With r2SCAN, we obtain for Bi5Ru2O12 (C2/m) an electric field gradient V_zz at Ru of -1.76 ×10²¹ V/m², an EFG asymmetry (Ru) of 0.41, a magnitude of C_Q(Ru) of 19.5 MHz and a highest nuclear quadrupole resonance frequency of ruthenium of 5.68 MHz.

With r2SCAN, we obtain for V₂AgAsO₈ (P3̄m1, no. 164) an electric field gradient V_zz at As of 0.33 ×10²¹ V/m², an EFG asymmetry (As) of 0.00, a magnitude of C_Q(As) of 2.50 MHz and a highest nuclear quadrupole resonance frequency of arsenic of 1.25 MHz.

With r2SCAN, we obtain for GaCr₈Ta₃ (P3m1, no. 156) an electric field gradient V_zz at Ga of 0.01 ×10²¹ V/m².

With r2SCAN, we obtain for LaIrAuSn2 (P4/nmm) an electric field gradient V_zz at La of 6.03 ×10²¹ V/m², an EFG asymmetry (La) of 0.00, a magnitude of C_Q(La) of 30.0 MHz and a highest nuclear quadrupole resonance frequency of lanthanum of 6.44 MHz.

With r2SCAN, we obtain for MgIrZnSi (P-6m2) an electric field gradient V_zz at Mg of -0.93 ×10²¹ V/m², an EFG asymmetry (Mg) of 0.00, a magnitude of C_Q(Mg) of 4.47 MHz, a highest nuclear quadrupole resonance frequency of magnesium of 1.34 MHz, an electric field gradient V_zz at Zn of -0.99 ×10²¹ V/m² and an EFG asymmetry (Zn) of 0.00.

With r²SCAN+rVV10, we obtain for C₈H₁₆CdCl₄N₆O₂ (P1̄, no. 2) an electric field gradient V_zz at Cd of 4.80 ×10²¹ V/m² and an EFG asymmetry (Cd) of 0.18.

Calculations on InBa₄SbO₈ (Cmmm, no. 65) with r2SCAN yield an electric field gradient V_zz at In of -15.0 ×10²¹ V/m², an EFG asymmetry (In) of 0.03, a magnitude of C_Q(In) of 280 MHz, a highest nuclear quadrupole resonance frequency of indium of 46.7 MHz, an electric field gradient V_zz at Sb of -2.59 ×10²¹ V/m² and an EFG asymmetry (Sb) of 0.17.

Calculations on Pt₃Pd₂La (P6/mmm, no. 191) with r2SCAN yield an electric field gradient V_zz at La of 9.34 ×10²¹ V/m², an EFG asymmetry (La) of 0.00, a magnitude of C_Q(La) of 46.5 MHz, a highest nuclear quadrupole resonance frequency of lanthanum of 9.97 MHz, an electric field gradient V_zz at Pd of -7.39 ×10²¹ V/m² and an EFG asymmetry (Pd) of 0.00.

Calculations on CoY (Pnma, no. 62) with r2SCAN yield an electric field gradient V_zz at Y of -7.66 ×10²¹ V/m², an EFG asymmetry (Y) of 0.34, an electric field gradient V_zz at Co of -3.84 ×10²¹ V/m², an EFG asymmetry (Co) of 0.17, a magnitude of C_Q(Co) of 39.0 MHz and a highest nuclear quadrupole resonance frequency of cobalt of 8.34 MHz.

With r²SCAN+rVV10, we obtain for PdHg₂Rb₂Br₈ (C2/m, no. 12) an electric field gradient V_zz at Rb of -2.20 ×10²¹ V/m², an EFG asymmetry (Rb) of 0.27, a magnitude of C_Q(Rb) of 7.11 MHz and a highest nuclear quadrupole resonance frequency of rubidium of 3.60 MHz.

With r²SCAN+rVV10, we obtain for Mg₂CaBr₆ (C2/m, no. 12) an electric field gradient V_zz at Ca of -1.03 ×10²¹ V/m², an EFG asymmetry (Ca) of 0.82, a magnitude of C_Q(Ca) of 1.01 MHz, a highest nuclear quadrupole resonance frequency of calcium of 0.202 MHz, an electric field gradient V_zz at Mg of 0.25 ×10²¹ V/m² and an EFG asymmetry (Mg) of 0.55.

Calculations on SrBPO5 (P3121) with r2SCAN yield an electric field gradient V_zz at Sr of -8.37 ×10²¹ V/m², an EFG asymmetry (Sr) of 0.24, a magnitude of C_Q(Sr) of 61.8 MHz, a highest nuclear quadrupole resonance frequency of strontium of 10.2 MHz, an electric field gradient V_zz at B of -0.87 ×10²¹ V/m² and an EFG asymmetry (B) of 0.91.

With r²SCAN+rVV10, we obtain for HfCs₆S₄ (P6₃mc, no. 186) an electric field gradient V_zz at Hf of -4.07 ×10²¹ V/m², an EFG asymmetry (Hf) of 0.00, a magnitude of C_Q(Hf) of 331 MHz and a highest nuclear quadrupole resonance frequency of hafnium of 71.0 MHz.

Calculations on GaCu₃ (P6₃/mmc, no. 194) with r2SCAN yield an electric field gradient V_zz at Cu of -1.20 ×10²¹ V/m², an EFG asymmetry (Cu) of 0.74, a magnitude of C_Q(Cu) of 6.40 MHz, a highest nuclear quadrupole resonance frequency of copper of 3.48 MHz, an electric field gradient V_zz at Ga of -0.44 ×10²¹ V/m² and an EFG asymmetry (Ga) of 0.00.

Calculations on C₁₅H₁₈NOP (P2₁, no. 4) with r²SCAN+rVV10 yield an electric field gradient V_zz at P of -11.3 ×10²¹ V/m², an EFG asymmetry (P) of 0.08, an electric field gradient V_zz at O of 17.5 ×10²¹ V/m², an EFG asymmetry (O) of 0.71, a magnitude of C_Q(O) of 10.8 MHz and a highest nuclear quadrupole resonance frequency of oxygen of 3.01 MHz.

Calculations on Rb2CaEuP2 (P-4m2) with r²SCAN+rVV10 yield an electric field gradient V_zz at P of -1.98 ×10²¹ V/m² and an EFG asymmetry (P) of 0.56.